Computed values

crystal; symmetry; functional; cell volume [Å³]; number of formula units Z
VAu3; Pm-3m; optB88-vdW; 69.88; 1
Ba3MgSi2O8; P-3, no. 147; r²SCAN; 596.0; 3